Simulation summary

Within DFT-r2SCAN, the (100) orthorhombic BaSr2Zn4 surface (Immm) (4.4 Å thick layer) is found to have a vacuum work function of 2.53 eV.

Within DFT-r2SCAN, Ce5Nd3N8 (R-3m) is found to have a heat of formation of -1.67 eV atom⁻¹.

Within DFT-r2SCAN, cubic MgIn2S4 (Fd-3m) is found to have a shear modulus of 27.5 GPa, an elastic modulus (E) of 73.3 GPa, a Poisson's coefficient ν of 0.33, a ρ of 4.03 g cm⁻³, a bulk modulus (K) of 72.4 GPa and an elastic anisotropy (universal index) of 1.3. When it is measured, the density is 4.132 g/cm³ (spinel, X-ray density).

Recoil-free γ-ray resonance absorption by iron-57 in tetragonal ScFeRuP2 (I-4m2) was studied in DFT-r2SCAN, where its Fe isomer shift δ (vs. α-Fe) equals 0.34 mm/s, its nuclear quadrupole splitting of Fe equals -0.21 mm/s, its Fe-site Vzz equals -1.27 ×10²¹ V/m² and its Fe-site field-gradient asymmetry parameter equals 0.00.

Within DFT-r2SCAN, orthorhombic PtZr6N4 (Cmcm) is found to have a volume per atom of 14.4 Å³/atom.

Br on O's site in amorphous SiO2 (mean over sites) was studied in DFT-HSE06 (remark: this method missed its lab check; a learned potential made the glass; HSE06 spreads holes too much in silica; only 2 of 6 sites gave a value), where its vertical charge transition level above the VBM, charge -1 to 0 equals 2.66 eV and its EC − Et, vertical transition -1 → 0 equals 4.80 eV.

monoclinic Li11GeAs5 (Cm) was studied in DFT-r2SCAN, where its mean Li Bader volume equals 3.8 Å^3, its mean Ge Bader volume equals 20.7 Å^3 and its mean As Bader volume equals 43.7 Å^3.

Ibam SiSe2(010) on Fd-3m Ge(110), fit 2 was studied in r²SCAN+rVV10 with HSE06 band edges, where its valence band offset Ev(SiSe2) − Ev(Ge) equals -1.90 eV and its conduction band offset Ec(SiSe2) − Ec(Ge) equals 0.0846 eV.

Within DFT (LDA), W5Se6Te4 (P-3m1) is found to have a density of states N(E) averaged over approximately EF ± 0.4 eV of 0.427 states/eV per atom.

Within r²SCAN+U, majindeite (Mg2Mo3O8) (temp. 300 K) is found to have a Λ_median of heat-carrying phonons of 78 nm, a median phonon group velocity (heat-carrying modes) of 4.1 km s⁻¹ and a median phonon lifetime (heat-carrying modes) of 20 ps.

rhombohedral Mg2HfGeSe6 (R3) was studied in DFT-r2SCAN, where its heat of formation equals -1.00 eV atom⁻¹.

Sr3PtAg (Cmmm) was studied in DFT-r2SCAN, where its ε1 at 633 nm equals -5.9 and its ε″(633 nm) equals 9.5.

Within DFT-r2SCAN, rhombohedral Ag6Ga (R-3m) is found to have a resistivity × MFP, worst axis of 10.9 ×10⁻¹⁶ Ω m².

Co5PdPt2 (I4/mmm) was studied in DFT-r2SCAN, where its interband contribution to ε2 at 0.5 eV equals 72, its interband contribution to ε2 at 0.75 eV equals 54, its interband contribution to ε2 at 1 eV equals 37, its interband contribution to ε2 at 1.25 eV equals 28, its interband contribution to ε2 at 1.5 eV equals 29 and its interband contribution to ε2 at 2 eV equals 27.

orthorhombic Pb4O2F2IBr (Cmm2) was studied in DFT (LDA) (remark: doubtful: it includes the strain energy of another functional's geometry), where its heat of formation equals -1.66 eV atom⁻¹.

trigonal Ba2Cd2O2TeS (P3m1) was studied in r²SCAN shifted to the HSE06 gap+SOC, where its refractive index for 589 nm light polarised normal to the c axis equals 2.44 and its refractive index nc at 589 nm equals 2.27.

hexagonal Na2LiSb (P6_3/mmc) was studied in r²SCAN+rVV10, where its hull distance equals 0.0 meV per atom, its cohesive energy equals 2.30 eV atom⁻¹, its ρ equals 2.85 g cm⁻³ and its E_form (SOC) equals -0.627 eV atom⁻¹.

Within DFT-r2SCAN, 6H-LiBa3Ir2O9 is found to have a maximum local spin magnetic moment μ_spin within a sphere of 0.79 μ_B and a stabilization energy of the best altermagnetic state over the best competing magnetic state of -5.3 meV per magnetic atom.

Within DFT-r2SCAN, orthorhombic ZrFe2GeC (Cmcm) is found to have a heat of formation of -0.31 eV atom⁻¹.

Within DFT-HSE06, the Re–P complex (Re_Mo–P_S) in 2H-MoS2 is found to have a spin magnetic moment in the 0 charge state of 0 μ_B.

orthorhombic Sn3Se3S (Cmcm) was studied in r²SCAN+rVV10, where its ⟨ε2^inter⟩ (800–2500 nm) equals 10.

monoclinic C14H12N2NiO4 (P2_1/c) was studied in r²SCAN+rVV10, where its magnitude of CQ(Ni) equals 75.6 MHz and its highest nuclear quadrupole resonance frequency of nickel equals 38.5 MHz.

monoclinic Cs3CeSc2S6 (C2/m) was studied in r²SCAN+rVV10, where its CBM effective mass equals 0.62 mₑ.

Cs3PrTb2S6 (C2/m) was studied in r²SCAN+rVV10, where its volume per atom equals 29.7 Å³/atom.

tetragonal RuRh2In4 (I4/mmm) was studied in DFT-r2SCAN, where its C11 equals 221 GPa, its C12 equals 99.8 GPa, its C13 equals 119 GPa, its C33 equals 189 GPa, its C44 equals 83.0 GPa and its C66 equals 74.4 GPa.

Within DFT-r2SCAN, triclinic Sc11Nb3O24 (P1) is found to have a CBM effective mass of 13.00 mₑ.

Si0.84Ca0.16OxNy glass (N/(N+O) = 0.67) was studied in DFT-r2SCAN (remark: a learned potential made the glass), where its εs equals 8.314.

Within r²SCAN+U, triclinic MgZn6V12O24 (P1) is found to have a volume per atom of 10.6 Å³/atom.

Within r²SCAN with the coupling to phonons, trigonal Ca3Al4Si6 (P-3m1) is found to have a γ (r2SCAN) of 4.76 mJ/(mol K²).

Within DFT-r2SCAN, the (0001) rhombohedral Ni3C surface (a half-occupied layer of C termination above 3 Ni) is found to have a surface energy of 2.41 J/m^2.

Within DFT-r2SCAN, Mn interstitial migration in ordered zinc-blende SiGe (neutral, unpaired electrons: 3) is found to have a migration energy Em for 3D transport of 0.59 eV.

Within DFT-r2SCAN, sodalite-type Mg4P6N12S (temp. 300 K) is found to have a κL (isotopically pure) of 43 W/(m·K), a constant-volume heat capacity of 1.95 MJ/(m³ K), a heat-capacity-weighted mean anharmonic linewidth relative to frequency (%) of 0.55 and a third- to second-order force ratio F3/F2 in percent at classical thermal displacements of 11.